Computed values

We ran DFT-PBEsol on In5Sn3 (P4/mmm) and found that its D(E) averaged from about 0.4 eV below to about 0.4 eV above E$_{F}$ is 0.467 states/eV per atom.
When lanthanum scandium arsenide (La$_{5}$ScAs$_{6}$) (C2/m) is calculated with DFT-PBEsol, the D(E) averaged from about 0.4 eV below to about 0.4 eV above E$_{F}$ is 0.190 states/eV per atom.
We ran DFT-HSE06 on intermetallic ScHf$_{2}$Zn$_{9}$ (C2/m) and found that its D(E) averaged from about 0.4 eV below to about 0.4 eV above E$_{F}$ is 0.500 states/eV per atom.
When manganese boride (Mn$_{3}$B$_{4}$) (C2/m) is calculated with DFT-PBEsol, the D(E) averaged from about 0.4 eV below to about 0.4 eV above E$_{F}$ is 0.616 states/eV per atom, the spin polarisation near the Fermi level is 14.18 % and the largest local spin magnetic moment μ$_{spin}$ is 1.587 μ_B. Measurements on Mn3B4 (orthorhombic, Immm) find an ordered moment of 2.92 μB (for Mn, 4.2 K, Mn I site).
We ran DFT-PBEsol on ordered Ge$_{2.5}$Sn$_{1.5}$C$_{3}$ (Cm) and found that its D(E) averaged from about 0.4 eV below to about 0.4 eV above E$_{F}$ is 0.214 states/eV per atom.
When intermetallic V$_{5}$Ru (Cmmm) is calculated with MS-PBEl, the D(E) averaged from about 0.4 eV below to about 0.4 eV above E$_{F}$ is 1.037 states/eV per atom.
We ran r²SCAN+SOC on NbVNi (Amm2) and found that its D(E) averaged from about 0.4 eV below to about 0.4 eV above E$_{F}$ is 1.074 states/eV per atom.
When a neutral Zr vacancy (14-fold site) in Zr2In (P63/mmc) (36-atom cell) is calculated with DFT-PBEsol, the D(E) averaged from about 0.4 eV below to about 0.4 eV above E$_{F}$ is 0.984 states/eV per atom.
We ran HISS on Y$_{3}$MnAl$_{3}$SiGe (P-6) (ferromagnetic) and found that its D(E) averaged from about 0.4 eV below to about 0.4 eV above E$_{F}$ is 0.308 states/eV per atom, its spin polarisation near the Fermi level is 10.07 % and its largest local spin magnetic moment μ$_{spin}$ is 3.830 μ_B.
We ran r²SCAN+SOC on ScGe2 (Cmcm) (remark: doubtful) and found that its D(E) averaged from about 0.4 eV below to about 0.4 eV above E$_{F}$ is 0.372 states/eV per atom.
We ran MS-PBEl on Si incorporated on the C sublattice (SiC) in titanium gold carbide (Ti$_{3}$AuC) (Cmcm) (on 1 of 6 sublattice sites) and found that its D(E) averaged from about 0.4 eV below to about 0.4 eV above E$_{F}$ is 0.738 states/eV per atom.
When TaW$_{3}$S$_{7}$Te (P3m1) is calculated with r²SCAN+rVV10, the D(E) averaged from about 0.4 eV below to about 0.4 eV above E$_{F}$ is 0.201 states/eV per atom.
We ran HSE12 on intermetallic TaFe$_{4}$Zn (F-43m) and found that its D(E) averaged from about 0.4 eV below to about 0.4 eV above E$_{F}$ is 0.484 states/eV per atom, its spin polarisation near the Fermi level is -35.14 % and its largest local spin magnetic moment μ$_{spin}$ is 2.926 μ_B.
We ran DFT-r2SCAN on Pt incorporated on the Cu sublattice (PtCu) in yttrium gold copper silicide (Y$_{2}$AuCuSi$_{2}$) (P-6m2) (on 1 of 4 sublattice sites) and found that its D(E) averaged from about 0.4 eV below to about 0.4 eV above E$_{F}$ is 0.367 states/eV per atom.
When La$_{6}$Au$_{3}$Cd$_{2}$Cu$_{10}$Sn$_{9}$ (P2) (dopants on mutually distant sites) is calculated with DFT-r2SCAN, the D(E) averaged from about 0.4 eV below to about 0.4 eV above E$_{F}$ is 0.420 states/eV per atom.
When Nb3Rh (Pm-3n) is calculated with DFT-PBEsol, the D(E) averaged from about 0.4 eV below to about 0.4 eV above E$_{F}$ is 0.912 states/eV per atom.
We ran PBEsol+SOC on MnCu$_{2}$Ag$_{2}$ZnAl$_{2}$ (P4mm) ((1,1) superlattice) and found that its D(E) averaged from about 0.4 eV below to about 0.4 eV above E$_{F}$ is 0.369 states/eV per atom, its largest local spin magnetic moment μ$_{spin}$ is 3.386 μ_B and its highest atom-resolved orbital moment m$_{L}$ in absolute value is 0.002 μ_B.
We ran TM on a neutral S-on-Sn antisite (SSn) in SnNi$_{3}$S$_{2}$Se$_{2}$ (C2) (periodic cell with 32 atoms) and found that its D(E) averaged from about 0.4 eV below to about 0.4 eV above E$_{F}$ is 0.768 states/eV per atom.
We ran DFT-HSE06 on cobalt selenide (CoSe$_{2}$) (Fd-3m) and found that its D(E) averaged from about 0.4 eV below to about 0.4 eV above E$_{F}$ is 0.339 states/eV per atom.
We ran rev-vdW-DF2 on MnSeS (P-3m1) ((4,4) superlattice) and found that its D(E) averaged from about 0.4 eV below to about 0.4 eV above E$_{F}$ is 0.523 states/eV per atom, its spin polarisation near the Fermi level is -30.97 % and its largest local spin magnetic moment μ$_{spin}$ is 2.770 μ_B.
We ran DFT (LDA) on potassium bismuth fluoride (K$_{2}$BiF$_{6}$) (P-3m1) (remark: doubtful: the average over energy may be far from the value at the Fermi level itself, and can even change the other way) and found that its D(E) averaged from about 0.4 eV below to about 0.4 eV above E$_{F}$ is 0.274 states/eV per atom.
We ran DFT-PBEsol on a neutral Fe vacancy (VFe) in intermetallic CrFe$_{2}$Pt$_{9}$ (P4/mmm) (periodic cell with 48 atoms) (remark: not the ground state) and found that its D(E) averaged from about 0.4 eV below to about 0.4 eV above E$_{F}$ is 1.082 states/eV per atom, its spin polarisation near the Fermi level is 1.98 %, its total spin moment per cell is 41.09 μ_B and its largest local spin magnetic moment μ$_{spin}$ is 3.338 μ_B.
When intermetallic LaY$_{2}$Al$_{9}$ (R-3m) is calculated with DFT-PBEsol, the D(E) averaged from about 0.4 eV below to about 0.4 eV above E$_{F}$ is 0.501 states/eV per atom, the Voigt–Reuss–Hill shear modulus is 44.41 GPa, the E$_{Hill}$ is 112.5 GPa, the single-crystal elastic constant C11 is 141.0 GPa, the single-crystal elastic constant C12 is 46.04 GPa and the single-crystal elastic constant C13 is 49.71 GPa.
When barium titanium ruthenium oxide (Ba$_{2}$TiRuO$_{6}$) (P4/mmm) (P4/mmm configuration, 67% heteroatomic pairs) is calculated with DFT-HSE06, the D(E) averaged from about 0.4 eV below to about 0.4 eV above E$_{F}$ is 0.318 states/eV per atom.